DFT results

At the DFT-r2SCAN level, NiAs-type vanadium monophosphide (P6₃/mmc, No. 194) shows a stiffness matrix element C11 of 196 GPa, a stiffness matrix element C12 of 34.2 GPa, a stiffness matrix element C13 of 98.3 GPa, a stiffness matrix element C33 of 328 GPa and a stiffness matrix element C44 of 181 GPa.
According to an estimate of Ce³⁺'s light (r2SCAN+U ΔSCF and a learned potential's force constants, scaled to measurement), KGdSiS₄ (P2₁/m, No. 11) has an estimated Ce³⁺ 5d→4f emission energy of 2.72 eV.
At the DFT-HSE06 level, Cu on Zn's site next to interstitial Zn in wurtzite ZnO (P63mc) (remark: shallow levels aren't counted) shows a minimum stable charge of 1 e.
At the DFT-r2SCAN level, ScMoRh₆ (P4/mmm, No. 123) shows a B_0 of 245 GPa.
At the r2SCAN+rVV10 level, OsC₃O₃I₂ (C2/m, No. 12) shows a VB1–VB2 splitting of 0.00 eV.
According to r2SCAN+rVV10 with HSE06 band edges, I4/mmm Rb2HgO2(101) on Pnma YF3(111) has a valence band offset E_v(Rb₂HgO₂) − E_v(YF₃) of 4.96 eV and a conduction band offset E_c(Rb₂HgO₂) − E_c(YF₃) of -1.96 eV.
At the DFT-r2SCAN level, La₈Ir₅Pt (I4̄, No. 82) shows a bare plasma frequency ω_pl of 2.68 eV, a root-mean-square Fermi velocity of 4.12 ×10⁵ m/s, a product of electrical resistivity ρ and carrier mean free path λ of 29.7 ×10⁻¹⁶ Ω m², a minimum unscreened plasma frequency of 2.62 eV, a maximum plasma energy ħω_p of 2.71 eV and a resistivity × MFP along the best axis of 29.1 ×10⁻¹⁶ Ω m².
According to MACE-MPA-0 (machine-learned potential), W3N (P6322) (remark: without LO-TO splitting) has a maximum zone-center phonon frequency (no LO-TO splitting) of 419 cm⁻¹.
According to r2SCAN+rVV10 with HSE06 band edges, a Cr-for-Cd substitution (Cr_Cd) in HgCd₃S₄ (P4̄3m, No. 215) (at the chemical potential limit most favorable to the defect) has a charge-state +3 formation energy (E_F at the VB maximum) of 0.56 eV, a charge-state +2 formation energy (E_F at the VB maximum) of 0.06 eV, a charge-state +1 formation energy (E_F at the VB maximum) of 0.46 eV, a charge-state 0 formation energy (E_F at the VB maximum) of 1.51 eV and a charge-state -1 formation energy (E_F at the VB maximum) of 3.67 eV.
According to r2SCAN+U, BaFe₂(P₂O₇)F₂ (Pmmn, No. 59) has a vibrational Helmholtz energy A_vib at 50 K of 78 meV per atom, a vibrational Helmholtz energy A_vib at 100 K of 76 meV per atom, a vibrational Helmholtz energy A_vib at 200 K of 66 meV per atom, a vibrational Helmholtz energy A_vib at 298 K of 49 meV per atom, a vibrational Helmholtz energy A_vib at 600 K of -39 meV per atom and a vibrational Helmholtz energy A_vib at 1000 K of -207 meV per atom.
According to r2SCAN with spin–orbit coupling, SrFeRhO₆ (P312, No. 149) has an O orbital moment for magnetization along the c axis of 0.003 μ_B, a Rh orbital magnetic moment (spin quantization axis along [110]) of 0.072 μ_B and an O orbital magnetic moment (spin quantization axis along [110]) of 0.004 μ_B.
At the r2SCAN+DMFT at 600 K with a fixed double counting level, Ni₂RhIn (F4̄3m, No. 216) (double counting: fixed, bands: r2scan, kelvin: 600) shows a proportion of states on the magnetic ions at the poorer edge of the DMFT band gap, defined as 0 if the gap is absent or set by a broad band of 0.00 %.
At the r2SCAN+rVV10 level, K₂YUS₄ (P2/m, No. 10) shows an Y 4d contribution to N(E_F) in states per eV per Y atom of 0.15, a U 6d contribution to N(E_F) in states per eV per U atom of 0.20, a U 5f contribution to N(E_F) in states per eV per U atom of 0.26 and a S 3p contribution to N(E_F) in states per eV per S atom of 0.021.
At the r2SCAN shifted to the HSE06 gap level, AgZr2F11 (Ibam) shows a direct absorption onset at α = 1 μm⁻¹ of 2.87 eV, a theoretical blueshift of the absorption onset from the bandgap of 0.06 eV, a direct absorption onset at α = 10 μm⁻¹ of 4.00 eV, an α_dir(589 nm) of 0.00 per μm and an ideal PCE at 0.5 μm absorber thickness (direct transitions only) of 5.2 %.
According to r2SCAN+rVV10, Tl₂MoS₄ (Pnma, No. 62) has a magnetization M of 0.00 μB per atom.
At the DFT-r2SCAN level, LaPd8In2 (C2/m) shows a DOS at the Fermi level of 0.39 per eV per atom.